| Compound | Symmetry | Functional | PDOS(EF) of thallium 6s orbitals per eV per atom of Tl | PDOS(EF) of thallium 6p orbitals per eV per atom of Tl | PDOS(EF) of lead 6s orbitals per eV per atom of Pb | PDOS(EF) of lead 6p orbitals per eV per atom of Pb | PDOS(EF) of bromine 4p orbitals per eV per atom of Br |
|---|---|---|---|---|---|---|---|
| Cs2TlPbBr6 | No. 14 | r2SCAN+rVV10 | 0.91 | 0.026 | 0.097 | 0.17 | 0.26 |